Calculated properties

[LDA] AlBNAs [P-6m2]: unit cell volume (4 atoms) = 65.60 Å³
[r2SCAN] BaLaNi2N2 [Pmc21, no. 26]: cell volume (Z = 2) = 215.8 Å³
[r2SCAN] FePt5 [P4/mmm, no. 123]: unit cell volume = 89.16 Å³, number of formula units Z = 1, volume per atom = 14.86 Å³
[MACE-MPA-0 (machine-learned potential)] PtAuIn4 [R-3m, no. 166]: unit-cell volume (hexagonal axes, Z = 3) = 426.3 Å³, volume per atom = 23.69 Å³
[PBEsol] Mg4Bi2Se [P4/mmm]: unit cell volume (7 atoms) = 195.7 Å³
[PET-OMat-S (machine-learned potential)] orthorhombic CoSe2 [Pnnm, no. 58]: unit cell volume (Z = 2) = 103.9 Å³
[r2SCAN] Ir2Ni2GeSi [P4mm, no. 99]: unit cell volume = 76.20 Å³, number of formula units Z = 1
[LDA] LaIrGe3 [I4mm]: cell volume V = 191.4 Å³, number of atoms in the cell = 10
[HSE06] TiNi2Pt2 [C2/m, no. 12]: conventional cell volume (Z = 2) = 132.9 Å³, volume per atom = 13.29 Å³
[PBEsol+U] Mg3Be3NiO8 [C2/m, no. 12]: unit cell volume = 243.9 Å³, number of atoms in the cell = 30
[PBEsol] Rb5KSOTe [P4mm, no. 99]: unit cell volume (Z = 1) = 392.9 Å³
[SevenNet-l3i5+D3(BJ) (machine-learned potential)] InSbS4 [P2/m, no. 10]: unit cell volume = 130.4 Å³, number of atoms in the cell = 6, volume per atom = 21.73 Å³